Computed values

Compound, Symmetry, Functional, Remark, ΔH_mix relative to La2NSeF (C2/m) and Lu2NSeF (C2/m) [meV atom⁻¹]
F1 La1 Lu1 N1 Se1, No. 12, GGA-PBEsol, doubtful: the cell and its end members may not have kept one structure, 56.62